[r²SCAN] Sn5Ga2In5 (C2/m, no. 12): ratio of absorption cross-section to particle volume for a small sphere suspended in water at wavelengths of 400 to 700 nm = 4.3 μm²/μm³, ratio of absorption cross-section to particle volume for a small sphere suspended in water at wavelengths of 700 to 1350 nm = 1.1 μm²/μm³